Computed values

| Crystal | Symmetry | Functional | Result |
|---|---|---|---|
| UTiTe3 | Cmcm | PBE | volume of the conventional unit cell 557.8 Å³; number of formula units Z 4; volume per atom 27.89 Å³ |
| rhombohedral SnPbAs₂ | R3m | PBE+D3(BJ) | volume of the conventional unit cell (hexagonal axes, 12 atoms) 404.7 Å³ |
| monoclinic ordered In₀.₇₅Ga₀.₂₅P | Pm | PET-MAD-S 1.6+D3(BJ) (machine-learned potential) | volume of the conventional unit cell 191.4 Å³; number of atoms in the cell 8; volume per atom 23.93 Å³ |
| tetragonal CuAg₃Co₃Ni | P4̄m2 | PBEsol | volume of the conventional unit cell (Z = 1) 103.1 Å³ |